{"compound": "ThWB4", "space_group": "Cmmm, orthorhombic", "system": "(221) facet", "method": "r²SCAN", "work function φ [eV]": 3.68}
{"compound": "Rb2LiNpCl6", "space_group": "C2/m, monoclinic", "method": "r2SCAN+U", "atomic volume [Å^3/atom]": 29.1}